C28H46Mn [P-1] | r2SCAN+rVV10 | formation energy from the elements -0.1 eV/atom
orthorhombic B₃Eu₂Na₃O₉ [Amm2, orthorhombic] | r²SCAN | electron effective mass for density of states calculations 18 m₀ | CB effective density of states at 300 K 1.9e+21 per cm³ | energy separation to the next conduction band of the same spin 0.00 eV | valence-band hole effective mass 13 m₀ | hole density-of-states effective mass 13 m₀ | valence band effective density of states Nv at 300 K 1.1e+21 per cm³